{"compound": "magnesium aluminum tin oxide (MgAl2SnO6)", "space_group": "R32, rhombohedral", "method": "DFT-PBEsol", "unit cell volume (hexagonal axes) [Å³]": 287.0, "number of atoms in the cell": 30}
{"compound": "HgBe4S5", "space_group": "I-4", "method": "r2SCAN+rVV10", "unit cell volume (Z = 2) [Å³]": 321.8}
{"compound": "LaPdCd", "space_group": "P-62m", "method": "PET-OMat-S (machine-learned potential)", "unit cell volume (9 atoms) [Å³]": 219.5}
{"compound": "indium aluminum oxide (InAlO3)", "space_group": "P63/mmc, hexagonal", "method": "PBE+D3", "unit cell volume (Z = 2) [Å³]": 112.5, "volume per atom [Å³]": 11.25}